## P21/c Ba3P14(010) on Pnma Ca3AsN(100)
r²SCAN+rVV10 with HSE06 band edges results
valence band offset (Ba3P14 relative to Ca3AsN): -0.95 eV
conduction band offset (Ba3P14 relative to Ca3AsN): -0.15 eV

## GaP(110)/MgSiN2(010) junction
r²SCAN+rVV10 with HSE06 band edges results
valence band offset (GaP relative to MgSiN2): 1.70 eV
conduction band offset (GaP relative to MgSiN2): -1.68 eV